First-principles data

Task: estimate the HISS result for SrAgO2 [P4/mmm].
Answer: unit-cell volume (Z = 1) 58.56 Å³